Compound & Space group & System & Functional & Result \\
\hline
La8Ag2In & #12 & - & r2SCAN & reflectance (λ = 450 nm) 60 %; reflectance (λ = 550 nm) 67 %; reflectance (λ = 633 nm) 67 %; reflectance (λ = 650 nm) 67 % \\
MgCd2S3 & #36 & at 300 K & r2SCAN & phonon frequency below which 50% of the heat is carried 33 1/cm; phonon frequency below which 90% of the heat is carried 62 1/cm \\